| compound | symmetry | case | measured | method | remark | surface electron affinity [eV] |
|---|---|---|---|---|---|---|
| GaTaO4 | C2/m | (110) surface, 7.2 Å film | - | HSE12s | - | 2.8 |
| (100)-oriented Ca2O4Ti surface | Pnma | Ca termination above 2 O, from the bulk band edges | - | r2SCAN meta-GGA | - | 0.0 |
| (110)-oriented In2SnTe surface | I-42d | In termination above SnTe, from the bulk band edges | - | r2SCAN+rVV10 | - | 4.5 |
| (0001)-oriented BCl20Cs3Zr7 surface | R-3c | Cl termination above ZrCl7 (out of ZrCl12) and 3 Zr, from the bulk band edges | - | HSE06 hybrid DFT | - | 4.2 |
| (10-10)-oriented 8H-zinc sulfide surface | - | Zn2S2 termination above Zn3S3, from the bulk band edges | ZnS (zincblende, F-43m): surface electron affinity = 3.9 eV | HSE06 hybrid DFT | - | 3.6 |
| Dy2Sn2O7 | Fd-3m | (110) surface, ending in half a plane of O over half a plane of DySn, half a plane of O and DySnO3, from the bulk band edges | - | r2SCAN meta-GGA | 4f levels left out | 2.9 |
| (110)-oriented O16Sn7Ti surface | Immm | 4 O termination above 4 Sn, from the bulk band edges | - | r2SCAN meta-GGA | - | 6.0 |
| LiCdBO3 | P-1 | (110) surface, 13.1 Å film | - | HSE06 hybrid DFT | - | 2.2 |
| high-pressure clinoenstatite (MgSiO3) | C2/c | (001) surface, ending in O over 2 O, from the bulk band edges | - | r2SCAN meta-GGA | - | 1.9 |
| (11-20)-oriented hexagonal antiperovskite Ba3NSb surface | - | Ba termination above BaSbN, from the bulk band edges | - | r2SCAN+rVV10 | - | 1.1 |
| CsSb(PO4)2 | P-3 | (10-10) surface, ending in O (out of PO2) over PO (out of PO2) and O, from the bulk band edges | - | r2SCAN meta-GGA | - | 4.3 |
| (10-10)-oriented CdPb5S6 surface | P-3m1 | 3.6 Å film | - | HISS+SOC | - | 3.6 |
| MgGaMoO4 | Imma | (001) surface, ending in Mg2O4 over Ga, from the bulk band edges | - | HSE06 hybrid DFT | - | 2.6 |
| MoS6Te4W4 | Cm | 2D form, 1 layer | - | HSE06+D3(BJ) | doubtful | 3.4 |
| (100)-oriented manganese thiogallate surface | I-4 | half a plane of S termination above half a plane of S and MnGa2, from the bulk band edges | - | HSE06 hybrid DFT | - | 4.1 |
| defect chalcopyrite ZnGa2S4 | I-4 | (110) surface, ending in half a plane of GaS2 over ZnGaS2, from the bulk band edges | - | HSE06 hybrid DFT | - | 4.1 |
| Cd7ZnTe8 | F-43m | (110) surface, ending in Cd3ZnTe4 over Te, from the bulk band edges | - | HSE06 hybrid DFT | - | 4.1 |
| (010)-oriented calcium pyroniobate surface | Cmc2_1 | O termination above Ca and O, from the bulk band edges | - | r2SCAN meta-GGA | - | 3.5 |
| (001)-oriented BrLuMoO4 surface | P-1 | O termination above Br and Mo, from the bulk band edges | - | r2SCAN meta-GGA | - | 6.0 |
| (100)-oriented FeSi64 surface | P-43m | Si (out of 8 Si) termination above 8 Si, 8 Si, 8 Si, 8 Si, 8 Si and 8 Si, from the bulk band edges | - | r2SCAN meta-GGA | - | 4.5 |
| (100)-oriented alpha-tin tungstate surface | - | 2 O termination above 2 O and W, from the bulk band edges | - | r2SCAN meta-GGA | - | 4.4 |
| (100)-oriented lacunar spinel GaMo4Se8 surface | - | 4 Se termination above 2 Mo, from the bulk band edges | - | HSE06 hybrid DFT | - | 4.6 |
| (10-2)-oriented iron pyroborate surface | P-1 | O termination above O and Fe2B2O, from the bulk band edges | - | r2SCAN+U | - | 2.0 |
| magnesium molybdate | C2/c | 2D form, 2 layers | - | HISS | - | 4.4 |